Q: What does r2SCAN+rVV10 give for barium strontium iodide (BaSrI3) (No. 156)?
A: The unit cell volume (Z = 4) is 842.8 Å³.

Task: estimate the SOGGA result for HgPbZn8Se6Te4 (No. 5).
Answer: unit cell volume (Z = 2) 1047 Å³

Q: What does DFT (PBEsol) give for cobalt palladium silicide (Co2PdSi2) (No. 127)?
A: The unit cell volume is 114.7 Å³, the number of formula units Z is 2 and the volume per atom is 11.47 Å³.

Q: What does PET-OMat-S (machine-learned potential) give for HfVO4 (P21)?
A: The unit cell volume is 127.8 Å³ and the number of formula units Z is 2.

Task: estimate the MACE-MPA-0 (machine-learned potential) result for ordered Ba0.8Ca0.2O (No. 87).
Answer: unit cell volume 406.2 Å³ and number of atoms in the cell 20

Task: estimate the DFT (r2SCAN) result for the Rh-Ir-Zn compound Rh3Ir2Zn (No. 123).
Answer: unit cell volume 82.80 Å³ and number of atoms in the cell 6

Task: estimate the DFT (r2SCAN) result for lithium barium iodide (Li2BaI4) (No. 12) (remark: doubtful: two programs disagree under PBEsol).
Answer: unit cell volume 596.0 Å³ and number of atoms in the cell 14

Task: estimate the DFT (r2SCAN) result for sodium mercury tin sulfide (Na2HgSnS4) (No. 7).
Answer: unit cell volume 436.8 Å³ and number of atoms in the cell 16

Task: estimate the DFT (PBEsol) result for the La-Y compound La2Y3 (No. 166).
Answer: unit cell volume (hexagonal axes) 482.4 Å³, number of formula units Z 3 and volume per atom 32.16 Å³

Task: estimate the PET-OMAD-S (machine-learned potential) result for GaAl3PSbAs2 (No. 6).
Answer: unit cell volume (8 atoms) 188.7 Å³ and volume per atom 23.59 Å³

Task: estimate the DFT (LDA) result for tungsten platinum sulfide (WPt3S8) (No. 164) (remark: doubtful: it relaxed to a cell whose proportions differ from the given one's by over 8%).
Answer: unit cell volume 205.8 Å³, number of formula units Z 1 and volume per atom 17.15 Å³

Task: estimate the DFT (LDA) result for Lu2AsPO8 (No. 119).
Answer: unit cell volume 281.3 Å³ and number of formula units Z 2

Task: estimate the r2SCAN+U result for lithium iron oxide (Li2FeO3) (No. 12).
Answer: unit cell volume (Z = 4) 203.8 Å³ and volume per atom 8.490 Å³

Q: What does hybrid DFT (HSE06) give for potassium tellurate (No. 139)?
A: The unit cell volume (Z = 2) is 209.1 Å³ and the volume per atom is 14.94 Å³.

Q: What does r2SCAN+rVV10 give for bismuth tin oxide (Bi2Sn2O5) (No. 4)?
A: The unit cell volume is 1184 Å³ and the number of atoms in the cell is 72.

Q: What does hybrid DFT (HSE06) give for LaScGe2O7 (No. 5)?
A: The unit cell volume (22 atoms) is 302.3 Å³.

Task: estimate the revPBE0 result for cadmium zinc selenide (Cd2ZnSe3) (No. 9).
Answer: unit cell volume 657.4 Å³ and number of atoms in the cell 24

Task: estimate the DFT (PBEsol) result for the Pt-Cu compound Pt5Cu3 (No. 166).
Answer: unit cell volume (hexagonal axes) 333.4 Å³, number of atoms in the cell 24 and volume per atom 13.89 Å³

Q: What does DFT (PBEsol) give for the Ti-Ru-Al compound TiRu2Al3 (No. 6)?
A: The unit cell volume (6 atoms) is 87.17 Å³.

Q: What does DFT (r2SCAN) give for the Ni-Zn-Cu-Al compound Ni4ZnCuAl2 (No. 65)?
A: The unit cell volume is 183.2 Å³, the number of formula units Z is 2 and the volume per atom is 11.45 Å³.

Task: estimate the PET-MAD-S 1.6 (machine-learned potential) result for IrAsTe (No. 29).
Answer: unit cell volume (12 atoms) 240.0 Å³ and volume per atom 20.00 Å³

Q: What does rev-vdW-DF2 give for Ba3HgTe2F4 (No. 119)?
A: The unit cell volume is 513.4 Å³ and the number of atoms in the cell is 20.

Q: What does rSCAN give for PbGeSi4N8 (No. 82)?
A: The unit cell volume (Z = 2) is 306.8 Å³.

Task: estimate the MACE-MPA-0 (machine-learned potential) result for tungsten molybdenum carbide (WMo6C7) (No. 187).
Answer: unit cell volume 143.8 Å³, number of atoms in the cell 14 and volume per atom 10.27 Å³